Task: estimate the PBEsol+DMFT result for the (11-20) surface plane of IrRh2Pt [R-3m] (thickness t = 4.1 Å).
Answer: γel 38.696 mJ/(mol K²)

Task: estimate the PBEsol+DMFT result for FeIr3 [Pm-3m] (-0.8% uniaxial strain along [001]).
Answer: γel 14.480 mJ/(mol K²)

Q: What does PBEsol+DMFT give for Ru2VO6 [P42/mnm]?
A: The γel is 18.666 mJ/(mol K²).

Q: What does PBEsol+DMFT give for VMoN [P4/nmm]?
A: The γel is 4.929 mJ/(mol K²).

Task: estimate the PBEsol+DMFT result for Y2MnZnC [P4/mmm].
Answer: γel 45.370 mJ/(mol K²)

Q: What does PBEsol+DMFT give for a slab model of the (001) surface of ScVSb (thickness ≈ 13 Å, indices referred to the ordered cell, Zr substituted for the outermost Sc)?
A: The γel is 10.059 mJ/(mol K²).

Q: What does PBEsol+DMFT give for Sn2TiSe6 [P-31m]?
A: The γel is 5.841 mJ/(mol K²).

Task: estimate the PBEsol+DMFT result for ErZrCo2 [P4/mmm].
Answer: γel 14.856 mJ/(mol K²)

Task: estimate the PBEsol+DMFT result for YNbSe4 [C2/c] (-2% isotropic strain within the (010) plane).
Answer: γel 0.294 mJ/(mol K²)

Q: What does PBEsol+DMFT give for CoPt3 [P4/nmm]?
A: The γel is 59.92 mJ/(mol K²).

Q: What does PBEsol+DMFT give for WMo2Co2 [I4mm]?
A: The γel is 20.855 mJ/(mol K²).

Task: estimate the PBEsol+DMFT result for Co3PdNi2 [Amm2].
Answer: γel 165.00 mJ/(mol K²)